When Sr6Nb7O21 [R-3] is calculated with r2SCAN, the elastic stiffness C11 is 320 GPa, the elastic stiffness C12 is 120 GPa, the elastic stiffness C13 is 142 GPa, the elastic stiffness C33 is 300 GPa, the elastic stiffness C44 is 123 GPa and the elastic stiffness C14 is 17.3 GPa. We ran HSE06 on SrRhTeO₆ (101̄0) [P3̄1c] (Te (out of RhTe) termination above a half layer of O, a half layer of O, Rh (out of RhTe) and Sr₂O₄, from the bulk band edges) and found that its surface electron affinity χ is 5.40 eV. We ran HSE06 on K₃Ce₃PuO₈ [R3̄m] and found that its calculated smallest valence-to-conduction band separation at the same k-point is 1.97 eV. When La3Pt4Al4 [Immm] is calculated with r2SCAN, the spectral width of the hyperbolic regime is 0.00 eV and the average imaginary part of the interband relative permittivity (800–2500 nm) is 36. We ran SCAN on K2ZnCdSTe2 [Cm] and found that its calculated direct band gap is 2.036 eV. We ran r2SCAN on La₈PtIn₂ [C2/m] and found that its elastic stiffness C44 is 14.1 GPa, its elastic stiffness C55 is 13.5 GPa, its elastic stiffness C66 is 17.2 GPa, its elastic stiffness C15 is -6.0 GPa, its elastic stiffness C25 is 8.3 GPa and its elastic stiffness C35 is -0.6 GPa. We ran r2SCAN+rVV10 on Ba₃YTe₄ [Cmmm] and found that its light transmittance τv of a 10 nm layer is 90 %, its spectral width of the hyperbolic regime is 0.00 eV and its average imaginary part of the interband relative permittivity (800–2500 nm) is 0.89. When Bi5SnS5 [C2/m] is calculated with PBEsol, the volume is 27.2 Å³/atom. When CuCrRhSe₄ [Imma] is calculated with r2SCAN, the size of the Cr NMR quadrupolar coupling CQ is 2.20 MHz, the Cr NQR frequency ν_NQR (highest line) is 1.13 MHz, the Vzz at the Rh nucleus is 2.31 ×10²¹ V/m² and the EFG asymmetry parameter η at the Rh site is 1. We ran r2SCAN on LaInGa₂ [P4/mmm] and found that its interband ε2 at 3 eV is 6.9 and its interband ε2 at 5 eV is 8.0. When O vacancy in Fr2ZrW3O12 [C2] (site 4c at 0.13 0.69 0.69) is calculated with HSE06 (remark: further charges may be stable), the (2+/+) level relative to the valence band maximum is 3.62 eV, the (2+/+) level's depth below the conduction band minimum is 0.76 eV, the (+/0) level relative to the valence band maximum is 3.81 eV and the (+/0) level's depth below the conduction band minimum is 0.57 eV. We ran PBEsol on Mg₂AlSi [Amm2] and found that its volume is 19.8 Å³/atom. We ran r2SCAN on CoPtAl₂ [Fm3̄m] and found that its absolute local spin moment on Co including SOC is 1.48 Bohr magnetons. We ran r2SCAN on La2CuAg [Pmc21] and found that its elastic stiffness C11 is 80.0 GPa, its elastic stiffness C12 is 39.5 GPa, its elastic stiffness C13 is 35.3 GPa, its elastic stiffness C22 is 79.9 GPa, its elastic stiffness C23 is 48.3 GPa and its elastic stiffness C33 is 65.7 GPa. We ran r2SCAN+rVV10 on Pb₂₇CoSn₈Te₃₆ [Pm] and found that its calculated Eg is 0.52 eV. When YSi [Pnma] is calculated with r2SCAN, the avg. Bader vol. (Y) is 16.9 Å3 and the avg. Bader vol. (Si) is 26.5 Å3. We ran HSE06 on Ti₂RuSi₂ [Immm] and found that its ΔHf is -0.82 eV/atom. When the (110) surface of K2CuAs [Cmcm] is calculated with r2SCAN+rVV10, the surface energy per unit area is 0.48 J/m². When Hf6WZn5 [Cmmm] is calculated with r2SCAN, the average imaginary part of the interband relative permittivity (800–2500 nm) is 22. When MnPd₂Ag [P4/mmm] is calculated with r2SCAN, the magnetic moment on the manganese atom is 4.26 Bohr magnetons and the magnetic moment on the palladium atom is 0.14 Bohr magnetons. When Sr₃Pd₄Bi₂Sb₂ [P3̄m1] is calculated with r2SCAN+rVV10, the elastic stiffness C11 is 119 GPa, the elastic stiffness C12 is 62.0 GPa, the elastic stiffness C13 is 42.3 GPa, the elastic stiffness C33 is 69.6 GPa, the elastic stiffness C44 is 21.8 GPa and the elastic stiffness C14 is -1.0 GPa. When Ba₂AlTaO₆ [R3̄m] is calculated with r2SCAN, the effective mass of electrons in the (001) plane is 1.2 mₑ and the me* along c is 0.82 mₑ. When a rhombohedral RbTbS₂(101̄4)/cubic InP(110) heterostructure is calculated with r2SCAN+rVV10 with HSE06 band edges (remark: 4f levels left out), the VBO (RbTbS₂ − InP) is -0.94 eV and the CBO (RbTbS₂ − InP) is 0.80 eV. We ran r2SCAN on LuBiO₄ [C2/c] (calculated at 600 K) and found that its lattice thermal conductivity (kL) is 2.1 W/mK, its isotopically pure lattice thermal conductivity is 2.1 W/mK, its lattice contribution to the thermal conductivity with 100 nm grains is 1.8 W/mK, its phononic thermal diffusivity is 0.68 mm²/s, its volumetric heat capacity at constant volume is 3.06 MJ/(m³ K) and its anharmonic phonon line width in % of frequency (heat-capacity-weighted average) is 6.4.